formula; space group; theory; distance to the convex hull [meV atom⁻¹]; cohesive energy E_c [eV atom⁻¹]; calculated density [g/cm³]; heat of formation with spin-orbit effects included [eV atom⁻¹]
Sn3Se2S2; No. 12; r²SCAN+rVV10; 70; 3.56; 5.34; -0.419